Computed values

| Compound | Symmetry | Functional | Result |
|---|---|---|---|
| LiYPb2 | P4/mmm, No. 123 | DFT (r2SCAN) | energy above the convex hull 9 meV per atom; E_coh 3.35 eV atom⁻¹; Fermi-level density of states 0.39 per eV per atom; bare linear specific-heat coefficient γb 3.68 mJ/(mol K²); theoretical density 8.31 g/cc; heat of formation with spin-orbit effects included -0.544 eV atom⁻¹ |
| Fe5Ge3 | Cmcm | DFT (r2SCAN) | energy above the convex hull 120 meV per atom; E_coh 4.31 eV atom⁻¹; Fermi-level density of states 0.53 per eV per atom; bare linear specific-heat coefficient γb 10.00 mJ/(mol K²); theoretical density 8.07 g/cc |
| SrPdAl6 | P4/mmm, No. 123 | DFT (r2SCAN) | energy above the convex hull 0.0 meV per atom; E_coh 3.86 eV atom⁻¹; Fermi-level density of states 0.24 per eV per atom; bare linear specific-heat coefficient γb 4.64 mJ/(mol K²); theoretical density 3.70 g/cc |
| Ta2Nb3Mo2 | R-3m, No. 166 | DFT (r2SCAN) | energy above the convex hull 11 meV per atom; E_coh 6.74 eV atom⁻¹; Fermi-level density of states 0.94 per eV per atom; bare linear specific-heat coefficient γb 15.47 mJ/(mol K²); theoretical density 11.46 g/cc; heat of formation with spin-orbit effects included -0.107 eV atom⁻¹ |
| CaYBi | I4/mmm, No. 139 | r2SCAN+rVV10 | energy above the convex hull 25 meV per atom; E_coh 3.88 eV atom⁻¹; Fermi-level density of states 0.42 per eV per atom; bare linear specific-heat coefficient γb 2.94 mJ/(mol K²); theoretical density 5.90 g/cc; heat of formation with spin-orbit effects included -0.823 eV atom⁻¹ |
| La3P2O | Pnma, No. 62 | DFT (r2SCAN) | energy above the convex hull 53 meV per atom; E_coh 5.76 eV atom⁻¹; Fermi-level density of states 0.76 per eV per atom; bare linear specific-heat coefficient γb 10.74 mJ/(mol K²); theoretical density 5.48 g/cc |
| ZrV2Al5 | I4/mmm, No. 139 | DFT (r2SCAN) | energy above the convex hull 51 meV per atom; E_coh 4.52 eV atom⁻¹; Fermi-level density of states 0.57 per eV per atom; bare linear specific-heat coefficient γb 10.80 mJ/(mol K²); theoretical density 4.33 g/cc |
| Sc2ZnGa2 | P4/mbm | DFT (r2SCAN) | energy above the convex hull 44 meV per atom; E_coh 3.64 eV atom⁻¹; Fermi-level density of states 0.43 per eV per atom; bare linear specific-heat coefficient γb 5.05 mJ/(mol K²); theoretical density 5.35 g/cc |
| Cu3Ir4O12 | Im-3 | r2SCAN+U | energy above the convex hull 62 meV per atom; Fermi-level density of states 0.42 per eV per atom; bare linear specific-heat coefficient γb 18.8 mJ/(mol K²); theoretical density 9.41 g/cc; heat of formation with spin-orbit effects included -0.896 eV atom⁻¹ |
| SrNi6As2 | P4/mmm, No. 123 | DFT (r2SCAN) | energy above the convex hull 93 meV per atom; E_coh 4.27 eV atom⁻¹; Fermi-level density of states 0.77 per eV per atom; bare linear specific-heat coefficient γb 16.20 mJ/(mol K²); theoretical density 7.28 g/cc |
| Ti9Zn2Ga | P4/mmm, No. 123 | DFT (r2SCAN) | energy above the convex hull 14 meV per atom; E_coh 4.19 eV atom⁻¹; Fermi-level density of states 0.86 per eV per atom; bare linear specific-heat coefficient γb 24.4 mJ/(mol K²); theoretical density 5.41 g/cc |
| Mg3Ni2Rh | P-3m1 | DFT (r2SCAN) | energy above the convex hull 48 meV per atom; E_coh 3.56 eV atom⁻¹; Fermi-level density of states 0.19 per eV per atom; bare linear specific-heat coefficient γb 2.70 mJ/(mol K²); theoretical density 5.80 g/cc |